Computed values

Crystal, Space group, System, Functional, Surface EA [eV]
(100)-oriented ordered Mg₀.₇₅Hg₀.₂₅S surface, Pmn2₁, "Mg₂S₂-terminated, with MgHgS₂ beneath, from the bulk band edges", DFT-r2SCAN, 3.84